Computed values

iron nickel boride (Fe2NiB2) [P2/m]
functional: PBEsol+DMFT
linear specific heat coefficient γ: 47.755 mJ/(mol K²)

Yb3Pt2Ga9 intermetallic [Immm]
functional: r2SCAN
energy above the convex hull: 27 meV/atom
cohesive energy: 3.77 eV per atom
density of states at the Fermi energy: 0.50 per eV per atom
bare electronic specific heat coefficient γ: 16.4 mJ/(mol K²)
mass density: 10.19 g/cc
DFT+SOC formation energy: -0.696 eV per atom

CrIrPt intermetallic [I4mm]
functional: r2SCAN
energy above the convex hull: 77 meV/atom
cohesive energy: 5.71 eV per atom
density of states at the Fermi energy: 0.53 per eV per atom
bare electronic specific heat coefficient γ: 3.75 mJ/(mol K²)
mass density: 17.29 g/cc
DFT+SOC formation energy: -0.269 eV per atom

gallium titanium sulfide (GaTi5S8) [C2/m]
functional: r2SCAN
energy above the convex hull: 78 meV/atom
cohesive energy: 5.01 eV per atom
density of states at the Fermi energy: 0.42 per eV per atom
bare electronic specific heat coefficient γ: 14.0 mJ/(mol K²)
mass density: 3.61 g/cc

RhLi7 intermetallic [Fm-3m], +3.38% shear strain between [001] and [110]
functional: PBEsol+DMFT
linear specific heat coefficient γ: 7.552 mJ/(mol K²)

Ti4MnAl3 intermetallic [P4/mmm], double counting: fixed, bands: r2scan, kelvin: 600
functional: r²SCAN+DMFT at 600 K with a fixed double counting
smaller of the magnetic-ion shares of the valence and conduction band edge states in DMFT, taken as 0 when no gap exists or a wide band sets it: 0.00 %
electronic heat capacity coefficient by DMFT: 28.0 mJ/(mol K²)

C3 Mo1 Si1 Ta1 [P3m1]
functional: PBEsol+DMFT
linear specific heat coefficient γ: 7.548 mJ/(mol K²)

Ru4Ni2Pd3 intermetallic [Immm]
functional: PBEsol+DMFT
linear specific heat coefficient γ: 35.190 mJ/(mol K²)

calcium hafnium rhodium silicide (CaHfRh4Si4) [P4/mmm]
functional: r2SCAN
energy above the convex hull: 25 meV/atom
cohesive energy: 5.89 eV per atom
density of states at the Fermi energy: 0.21 per eV per atom
bare electronic specific heat coefficient γ: 4.8 mJ/(mol K²)
mass density: 7.83 g/cc
DFT+SOC formation energy: -1.000 eV per atom

Fe4Ni7Ir [P-1]
functional: r2SCAN
energy above the convex hull: 80 meV/atom
cohesive energy: 4.92 eV per atom
density of states at the Fermi energy: 0.76 per eV per atom
bare electronic specific heat coefficient γ: 21.5 mJ/(mol K²)
mass density: 10.05 g/cc
DFT+SOC formation energy: -0.062 eV per atom

iridium nickel oxide (IrNiO4), (001)-cut slab, about 10 Å thick (on the ordered crystal's own axes)
functional: PBEsol+DMFT
linear specific heat coefficient γ: 23.574 mJ/(mol K²)

A15 V3Au
functional: PBEsol
average linear thermal expansion coefficient at 300 K: 7.840 ppm/K
mean Gruneisen parameter ⟨γ⟩ (300 K): 1.715
C_p at 300 K: 98.48 J/(mol K)
entropy at 298.15 K: 125.56 J/(mol K)

Hf2MnZn6 [P-3m1]
functional: r2SCAN
energy above the convex hull: 47 meV/atom
cohesive energy: 2.93 eV per atom
density of states at the Fermi energy: 0.53 per eV per atom
bare electronic specific heat coefficient γ: 11.16 mJ/(mol K²)
mass density: 9.46 g/cc
DFT+SOC formation energy: -0.180 eV per atom

scandium niobium arsenide (ScNbAs) [Fmmm]
functional: PBEsol+DMFT
linear specific heat coefficient γ: 4.581 mJ/(mol K²)

Y8CoIr2 intermetallic [C2/m]
functional: r2SCAN
energy above the convex hull: 90 meV/atom
cohesive energy: 5.09 eV per atom
density of states at the Fermi energy: 0.87 per eV per atom
bare electronic specific heat coefficient γ: 22.4 mJ/(mol K²)
mass density: 6.15 g/cc
DFT+SOC formation energy: -0.359 eV per atom

As3 S1 Sc6 Se2 [C2/m]
functional: r2SCAN
energy above the convex hull: 13 meV/atom
cohesive energy: 5.19 eV per atom
density of states at the Fermi energy: 0.40 per eV per atom
bare electronic specific heat coefficient γ: 11.3 mJ/(mol K²)
mass density: 4.72 g/cc

Cu2 S2 Se2 Si1 Zn1 [C2]
functional: r2SCAN
phonon entropy at 50 K: 29.6 J/(mol K)
phonon entropy at 100 K: 86.4 J/(mol K)
phonon entropy at 200 K: 182.4 J/(mol K)
phonon entropy at 298 K: 251.2 J/(mol K)
phonon entropy at 600 K: 382.4 J/(mol K)
phonon entropy at 1000 K: 483.2 J/(mol K)

Ca2LaAu2 intermetallic [Pmmn]
functional: r2SCAN
energy above the convex hull: 64 meV/atom
cohesive energy: 3.67 eV per atom
density of states at the Fermi energy: 0.77 per eV per atom
bare electronic specific heat coefficient γ: 9.15 mJ/(mol K²)
mass density: 6.98 g/cc
DFT+SOC formation energy: -0.705 eV per atom

TaNb intermetallic [R-3m]
functional: PBEsol+DMFT
linear specific heat coefficient γ: 4.110 mJ/(mol K²)
lab value: Nb0.5Ta0.5 (alloy, Im-3m): Sommerfeld coefficient = 6.53 mJ/(mol K²)

LaPdCuAu intermetallic [R3m]
functional: r2SCAN
energy above the convex hull: 71 meV/atom
cohesive energy: 4.44 eV per atom
density of states at the Fermi energy: 0.35 per eV per atom
bare electronic specific heat coefficient γ: 3.32 mJ/(mol K²)
mass density: 10.08 g/cc
DFT+SOC formation energy: -0.613 eV per atom

V3Fe4Ga [Pmmm]
functional: PBEsol+DMFT
linear specific heat coefficient γ: 50.328 mJ/(mol K²)

Ge1 O4 Si1 [I-4]
functional: r2SCAN
molar heat capacity at constant volume at 50 K: 15.6 J/(mol K)
molar heat capacity at constant volume at 100 K: 38.4 J/(mol K)
molar heat capacity at constant volume at 200 K: 73.2 J/(mol K)
molar heat capacity at constant volume at 298 K: 96.0 J/(mol K)
molar heat capacity at constant volume at 600 K: 128.4 J/(mol K)
molar heat capacity at constant volume at 1000 K: 141.0 J/(mol K)

WRh [P4/mmm]
functional: r2SCAN
energy above the convex hull: 40 meV/atom
cohesive energy: 6.86 eV per atom
density of states at the Fermi energy: 0.44 per eV per atom
bare electronic specific heat coefficient γ: 2.08 mJ/(mol K²)
mass density: 16.28 g/cc
DFT+SOC formation energy: -0.145 eV per atom

scandium palladium antimonide (Sc3Pd12Sb) [P4/mmm]
functional: r2SCAN
energy above the convex hull: 3 meV/atom
cohesive energy: 4.74 eV per atom
density of states at the Fermi energy: 0.36 per eV per atom
bare electronic specific heat coefficient γ: 13.6 mJ/(mol K²)
mass density: 10.07 g/cc
DFT+SOC formation energy: -0.749 eV per atom